First-principles data

Crystal; Space group; Theory; Result
Rb3K3SrI8; R-3m; r²SCAN+rVV10; "electron effective mass for density of states calculations 0.35 m₀; conduction band effective density of states Nc at room temperature 5.2e+18 cm⁻³; energy separation to the next conduction band 0.42 eV; effective hole mass 3.3 m₀; valence band DOS mass 4.7 m₀; effective density of states in the valence band at room temperature 2.5e+20 cm⁻³"
Bi6MgO4(AsO4)4; P-1; r2SCAN; "electron effective mass for density of states calculations 2.2 m₀; conduction band effective density of states Nc at room temperature 8e+19 cm⁻³; energy separation to the next conduction band 0.10 eV; effective hole mass 5.0 m₀; valence band DOS mass 6.7 m₀; effective density of states in the valence band at room temperature 4.4e+20 cm⁻³"
Ba2CdWO6; C2/m; r2SCAN; "electron effective mass for density of states calculations 3.3 m₀; conduction band effective density of states Nc at room temperature 1.5e+20 cm⁻³; energy separation to the next conduction band 0.43 eV; effective hole mass 0.94 m₀; valence band DOS mass 7.5 m₀; effective density of states in the valence band at room temperature 5.2e+20 cm⁻³"
La5Ir2O12; C2/m; r2SCAN; "electron effective mass for density of states calculations 13 m₀; conduction band effective density of states Nc at room temperature 1.2e+21 cm⁻³; energy offset of the next same-spin conduction band 0.04 eV; effective hole mass 5.2 m₀; valence band DOS mass 7.2 m₀; effective density of states in the valence band at room temperature 4.9e+20 cm⁻³"
Cs2NaLuI6; Fm-3m; r²SCAN+rVV10; "electron effective mass for density of states calculations 3.4 m₀; conduction band effective density of states Nc at room temperature 1.6e+20 cm⁻³; energy separation to the next conduction band 0.00 eV; effective hole mass 1.3 m₀; valence band DOS mass 5.1 m₀; effective density of states in the valence band at room temperature 2.9e+20 cm⁻³"
Ba7AgGa5Se15; P31c; r²SCAN+rVV10; "electron effective mass for density of states calculations 0.30 m₀; conduction band effective density of states Nc at room temperature 4e+18 cm⁻³; energy separation to the next conduction band 0.19 eV; effective hole mass 2.5 m₀; valence band DOS mass 3.5 m₀; effective density of states in the valence band at room temperature 1.6e+20 cm⁻³"
KAsO3; Pbcn; r2SCAN; "electron effective mass for density of states calculations 0.59 m₀; conduction band effective density of states Nc at room temperature 1.1e+19 cm⁻³; energy separation to the next conduction band 0.56 eV; effective hole mass 9.7 m₀; valence band DOS mass 20 m₀; effective density of states in the valence band at room temperature 2.3e+21 cm⁻³"
CsTl2AgCl4; Cmcm; r²SCAN+rVV10; "electron effective mass for density of states calculations 1.5 m₀; conduction band effective density of states Nc at room temperature 4.6e+19 cm⁻³; energy separation to the next conduction band 0.41 eV; effective hole mass 1.3 m₀; valence band DOS mass 1.8 m₀; effective density of states in the valence band at room temperature 6e+19 cm⁻³"